AlAsSeZn (space group R3m, no. 160), silicon-on-arsenic substitution (Si_{As}) / r2SCAN, against HSE06's band edges / EA − EV 0.61 eV / distance of the deepest charge transition level from the closer band edge 0.61 eV
ferroelectric orthorhombic zirconium oxide, lanthanum-on-zirconium substitution (La_{Zr}) / r2SCAN, against HSE06's band edges / EA − EV 0.87 eV / distance of the deepest charge transition level from the closer band edge 0.87 eV
Be4TeSe3 (space group I-42m), As on Se's site / r2SCAN, against HSE06's band edges / EA − EV 1.12 eV / distance of the deepest charge transition level from the closer band edge 1.12 eV / acceptor-related emission peak energy 1.57 eV / classical capture barrier 1.48 eV
MoSeS (space group P-3m1), Ge on S's site / r2SCAN+rVV10, against HSE06's band edges / EA − EV 0.59 eV / distance of the deepest charge transition level from the closer band edge 0.59 eV / defect luminescence band maximum 0.63 eV / classical capture barrier 1.42 eV